According to phonons alone in r2SCAN, at 300 K, Cu<sub>4</sub>SrSi (space group Cmmm, #65) has an electron mean free path λ at room temperature (r2SCAN, with any SOC correction) of 8.0 nm and an electron-phonon resistivity ρ<sub>e</sub>-ph at room temperature of 14.79 μΩ·cm.